Calculated properties

Within hybrid DFT (HSE06), AuTlPSe2S in C2/m, #12 is found to have a computed bandgap of 1.80 eV.
Within DFT (r2SCAN), SnIn2Sr in P4/mmm, #123 is found to have a computed bandgap of 0.00 eV.
ThCs2Cl6 in P-3m1, #164 was studied in hybrid DFT (HSE06), where its computed bandgap equals 6.34 eV.
SnGa9Y2 in P4/mmm, #123 was studied in DFT (r2SCAN), where its computed bandgap equals 0.00 eV.
SnLaF5 in C2/c, #15 was studied in hybrid DFT (HSE06), where its computed bandgap equals 5.14 eV.
C7H8N2O4S in P-1, #2 was studied in hybrid DFT (HSE06), where its computed bandgap equals 3.13 eV.
A chemically disordered alloy of Mg0.367Zn0.633SiAs2 in I-42d, #122 was studied in hybrid DFT (HSE06), where its computed bandgap equals 1.80 eV.
Within r2SCAN+SOC, Al3Ti3Si2C4 in P-3m1, #164 is found to have a computed bandgap of 0.00 eV.
Within DFT (r2SCAN), Ir2B3 in C2/m is found to have a computed bandgap of 0.00 eV.
CuNaK2F6 elpasolite was studied in hybrid DFT (HSE06), where its computed bandgap equals 4.17 eV.
Within hybrid DFT (HSE06), SnK2I2Br2 in C2/m, #12 is found to have a computed bandgap of 2.78 eV.
Within DFT (r2SCAN), ReV4 in R-3m, #166 is found to have a computed bandgap of 0.00 eV.